[HSE06] Tl3MnO6 (R-3): calculated bandgap = 0.00 eV
[r2SCAN+rVV10] Zn2Sn3Te5 (R3m): density ρ = 6.01 g/cm3, energy relative to competing phases = 32 meV per atom, cohesive energy per atom = 2.95 eV/atom
[r2SCAN] intermetallic BaHgSn (10-11) surface (P6_3/mmc), terminated by Ba over Hg and, on the other side, terminated by Hg over Sn: average surface energy = 0.66 J/m2, azimuthally averaged mean surface stress (tensile > 0) = 0.8 N/m
[r2SCAN] intermetallic LaMg4Cu (P-62m): electronic density of states at the Fermi level N(E_F) = 0.64 per eV per atom
[r2SCAN+rVV10] BaLaTe2 (barium lanthanum telluride) (R-3m), (10-14) surface: work function Φ = 2.50 eV
[r2SCAN] ZrCoIrGa (F-43m): G = 69.3 GPa, elastic modulus (E) = 185 GPa, ν = 0.34, density ρ = 11.3 g/cm3, K = 188 GPa, elastic anisotropy index Aᵁ = 0.46
[PBEsol] YZrAs2 (yttrium zirconium arsenide) (R-3m), fixed YZrP2 cell (remark: without LO-TO splitting): ω_max(Γ) = 276 1/cm
[r2SCAN+rVV10] MgBeTe2 (magnesium beryllium telluride) (I-42d), at T = 300 K: intragranular κ_lat along the a axis (grain size 100 nm) = 7.4 W m-1 K-1, grain-interior phonon thermal conductivity parallel to b at 100 nm grain size = 7.4 W m-1 K-1, single-grain lattice thermal conductivity κ_l (c axis, 100 nm grain) = 6.5 W m-1 K-1
[r2SCAN] Zn2WO4 (zinc tungsten oxide) (C2/c): calculated SOC-corrected minimum direct gap = 1.41 eV
[r2SCAN] K2O6TeZn2 (C2/m): CBM effective mass = 0.43 m0
[r2SCAN] intermetallic Rh3IrIn4 (P4/mmm): ⟨V_Bader⟩(Rh) = 17.9 Å^3, ⟨V_Bader⟩(Ir) = 20.1 Å^3, ⟨V_Bader⟩(In) = 14.6 Å^3
[r2SCAN + spin-orbit coupling] AgGaSSe (I2_12_12_1) (remark: The undoped crystal's own electrons and holes change the coefficient by 10 μV/K or more up to 10¹⁸ per cm³ at 900 K, and the second set's often at heavier doping and lower temperature too. Those values hang on the gap, and on giving electrons and holes the same relaxation time. r2SCAN usually makes a gap too narrow. HSE06 gives these bands a gap of 1.83 eV): intrinsic S at T = 900 K (DOS scattering model) = -652 μV/K
[r2SCAN] Ba2ZnF7 (barium zinc fluoride) (C2/c): partial DOS of Ba 5d states at E_F per eV and Ba atom = 0.020, partial DOS of Zn 3d states at E_F per eV and Zn atom = 0.78, partial DOS of F 2p states at E_F per eV and F atom = 0.81
[r2SCAN with HSE06 band edges] LiNb3O8 (lithium triniobate) (Cmcm), titanium substituting for niobium (Ti_{Nb}), Wyckoff 4c, x = 0, y = 0.26, z = 0.25: unpaired-spin count for q = +2 = 1, unpaired-spin count for q = +1 = 0.00, unpaired-spin count for q = -1 = 0.00
[PBE0] beta-gallium sesquioxide (C2/m), zinc substituting for gallium adjacent to chlorine substituting for oxygen (Zn_{Ga}–Cl_{O}): E_b (Cl_{O}^{•} + Zn_{Ga}^{•} -> (Cl_{O}–Zn_{Ga})^{••}, energy released on pairing) = 0.19 eV, E_b (Cl_{O}^{•} + Zn_{Ga}^{×} -> (Cl_{O}–Zn_{Ga})^{•}, energy released on pairing) = 0.53 eV, E_b (Cl_{O}^{•} + Zn_{Ga}′ -> (Cl_{O}–Zn_{Ga})^{×}, energy released on pairing) = 0.99 eV
[r2SCAN+rVV10 with HSE06 band edges] RbDyS2 (rubidium dysprosium sulfide) (R-3m), zirconium substituting for dysprosium (Zr_{Dy}), Δμ at the growth limit of lowest defect ΔH_f (remark: further charges may be stable): formation energy at the VBM for charge state +1 = -2.14 eV, formation energy at the VBM for charge state 0 = 0.30 eV, formation energy at the VBM for charge state -1 = 3.63 eV
[r2SCAN] Pu2Rh3As (plutonium rhodium arsenide) (R-3m): Pu spin moment magnitude (with SOC) = 4.31 μB
[HSE06] C16H12O3 (P2_1): calculated bandgap = 2.48 eV
[r2SCAN+rVV10] Tl4Pu3TiS8 (thallium plutonium titanium sulfide) (R-3m): cell volume per atom = 25.4 Å^3/atom
[r2SCAN] SrMgIrGe2 (I-4m2): Drude plasma frequency = 3.74 eV, rms band velocity at the Fermi level = 4.15 ×10⁵ m/s, product of resistivity and mean free path = 16.0 ×10⁻¹⁶ Ω m², ħω_p,min = 3.56 eV, max. plasma freq. = 3.83 eV, resistivity × MFP along the best axis = 14.2 ×10⁻¹⁶ Ω m²
[r2SCAN] BaMg3Pd2 (Cmcm): C_abs/V of a small sphere in water (400–700 nm) = 31 μm²/μm³, C_abs/V of a small sphere in water (700–1350 nm) = 5.0 μm²/μm³
[r2SCAN] Gd2Hf2O5S2 (I4/mmm), at T = 600 K: median heat-carrier speed in the most thermally conductive direction = 2.2 km/s, median phonon scattering time for heat-carrying modes in the direction of best heat conduction = 7.1 ps
[HSE06] Y5Ir2O12 (C2/m) (remark: doubtful: the cell isn't fully relaxed): cell volume per atom = 13.2 Å^3/atom
[r2SCAN shifted to the HSE06 gap] VSbO4 (vanadium antimonate) (P2_1/c): long-wavelength refractive index = 2.16, ion-clamped dielectric constant = 4.65, refractive index at a wavelength of 589 nm = 2.29, optical anisotropy Δn in the long-wavelength limit = 0.133, birefringence value (Δn) at λ = 589 nm = 0.219, reciprocal dispersive power = 6.1